First-principles data

With DFT (r2SCAN), we obtain for Zr4RuZn3 intermetallic in P4/mmm a mean Bader effective charge Q_B of Zr of 1.25 e, a mean Bader effective charge Q_B of Ru of -1.71 e and a mean Bader effective charge Q_B of Zn of -1.09 e.
With r²SCAN+rVV10, we obtain for C18H20Cl6N2Si2 in P-1 a mean Bader effective charge Q_B of N of -1.66 e, a mean Bader effective charge Q_B of H of 0.04 e, a mean Bader effective charge Q_B of Si of 3.06 e, a mean Bader effective charge Q_B of C of 0.06 e and a mean Bader effective charge Q_B of Cl of -0.77 e.
With DFT (r2SCAN), we obtain for HfPdIn in P-62m a mean Bader effective charge Q_B of Hf of 1.62 e, a mean Bader effective charge Q_B of Pd of -1.50 e and a mean Bader effective charge Q_B of In of -0.12 e.
Calculations on TlAl(BO3)2 in R-3 with DFT (r2SCAN) yield a mean Bader effective charge Q_B of Tl of 1.75 e, a mean Bader effective charge Q_B of Al of 2.61 e, a mean Bader effective charge Q_B of B of 2.42 e and a mean Bader effective charge Q_B of O of -1.53 e.
With DFT (r2SCAN), we obtain for SrPd3In3 intermetallic in P6_3/m a mean Bader effective charge Q_B of Sr of 1.41 e, a mean Bader effective charge Q_B of Pd of -0.82 e and a mean Bader effective charge Q_B of In of 0.35 e.
Calculations on HgS (mercury sulfide) in Fddd with r²SCAN+rVV10 yield a mean Bader effective charge Q_B of Hg of 0.56 e and a mean Bader effective charge Q_B of S of -0.56 e.
Calculations on LiAlSe2 (lithium aluminum selenide) in Pna2_1 with DFT (r2SCAN) yield a mean Bader effective charge Q_B of Li of 0.88 e, a mean Bader effective charge Q_B of Al of 2.24 e and a mean Bader effective charge Q_B of Se of -1.56 e.
With DFT (r2SCAN), we obtain for MoMnCo2 in Fm-3m a mean Bader effective charge Q_B of Mo of 0.42 e, a mean Bader effective charge Q_B of Mn of 0.48 e and a mean Bader effective charge Q_B of Co of -0.45 e.
With DFT (r2SCAN), we obtain for Mg11In13 intermetallic in Cmmm a mean Bader effective charge Q_B of Mg of 1.42 e and a mean Bader effective charge Q_B of In of -1.20 e.
Calculations on CaRu2SiP in I4mm with DFT (r2SCAN) yield a mean Bader effective charge Q_B of Ca of 1.41 e, a mean Bader effective charge Q_B of Ru of -0.63 e, a mean Bader effective charge Q_B of Si of 0.48 e and a mean Bader effective charge Q_B of P of -0.63 e.
With DFT (r2SCAN), we obtain for Sr3La2PuN6 (strontium lanthanum plutonium nitride) in C2/m a mean Bader effective charge Q_B of Sr of 1.43 e, a mean Bader effective charge Q_B of La of 1.82 e, a mean Bader effective charge Q_B of Pu of 2.14 e and a mean Bader effective charge Q_B of N of -1.68 e.
Calculations on Sc3RhPtGa3Ge in P-6 with DFT (r2SCAN) yield a mean Bader effective charge Q_B of Sc of 1.61 e, a mean Bader effective charge Q_B of Rh of -1.41 e, a mean Bader effective charge Q_B of Pt of -2.01 e, a mean Bader effective charge Q_B of Ga of 0.04 e and a mean Bader effective charge Q_B of Ge of -1.52 e.
Calculations on Sr2CaP4 (strontium calcium phosphide) in Fdd2 with r²SCAN+rVV10 yield a mean Bader effective charge Q_B of Sr of 1.42 e, a mean Bader effective charge Q_B of Ca of 1.44 e and a mean Bader effective charge Q_B of P of -1.07 e.
With DFT (r2SCAN), we obtain for Ti2CoPt2CuZn2 in P-4m2 a mean Bader effective charge Q_B of Ti of 1.52 e, a mean Bader effective charge Q_B of Co of -0.19 e, a mean Bader effective charge Q_B of Pt of -1.58 e, a mean Bader effective charge Q_B of Cu of -0.25 e and a mean Bader effective charge Q_B of Zn of 0.28 e.
Calculations on Cd3O2(SO4) in P-1 with DFT (r2SCAN) yield a mean Bader effective charge Q_B of Cd of 1.33 e, a mean Bader effective charge Q_B of S of 4.07 e and a mean Bader effective charge Q_B of O of -1.35 e.
Calculations on CsNiNp2S4 (cesium nickel neptunium sulfide) in Cmcm with DFT (r2SCAN) yield a mean Bader effective charge Q_B of Cs of 0.78 e, a mean Bader effective charge Q_B of Ni of 0.42 e, a mean Bader effective charge Q_B of Np of 1.84 e and a mean Bader effective charge Q_B of S of -1.22 e.
With DFT (r2SCAN), we obtain for La5Sn4 in C2/m a mean Bader effective charge Q_B of La of 1.21 e and a mean Bader effective charge Q_B of Sn of -1.51 e.
Calculations on AgIn4Ga5 intermetallic in C2 with DFT (r2SCAN) yield a mean Bader effective charge Q_B of Ag of -0.35 e, a mean Bader effective charge Q_B of In of 0.26 e and a mean Bader effective charge Q_B of Ga of -0.14 e.
With DFT (r2SCAN), we obtain for GdRh2In intermetallic in P4/mmm a mean Bader effective charge Q_B of Gd of 1.45 e, a mean Bader effective charge Q_B of Rh of -0.89 e and a mean Bader effective charge Q_B of In of 0.33 e.
Calculations on C14H11NO3S in P-1 with r²SCAN+rVV10 yield a mean Bader effective charge Q_B of C of 0.20 e, a mean Bader effective charge Q_B of H of 0.17 e, a mean Bader effective charge Q_B of O of -1.20 e, a mean Bader effective charge Q_B of N of -1.36 e and a mean Bader effective charge Q_B of S of 0.33 e.
With DFT (r2SCAN), we obtain for La4PdSn intermetallic in P2_1/m a mean Bader effective charge Q_B of La of 0.92 e, a mean Bader effective charge Q_B of Pd of -1.83 e and a mean Bader effective charge Q_B of Sn of -1.84 e.
Calculations on MnRh2Zn intermetallic in P4/mmm with DFT (r2SCAN) yield a mean Bader effective charge Q_B of Mn of 0.85 e, a mean Bader effective charge Q_B of Rh of -0.64 e and a mean Bader effective charge Q_B of Zn of 0.42 e.
Calculations on Cs2Sr(N3)4 in Cmcm with DFT (r2SCAN) yield a mean Bader effective charge Q_B of Cs of 0.90 e, a mean Bader effective charge Q_B of Sr of 1.68 e and a mean Bader effective charge Q_B of N of -0.29 e.
Calculations on SrPt5Al2 intermetallic in Immm with DFT (r2SCAN) yield a mean Bader effective charge Q_B of Sr of 1.44 e, a mean Bader effective charge Q_B of Pt of -1.14 e and a mean Bader effective charge Q_B of Al of 2.13 e.